Simulation summary

orthorhombic GaAuSm (Pnma, orthorhombic) by DFT-r2SCAN => formation energy -0.89 eV per atom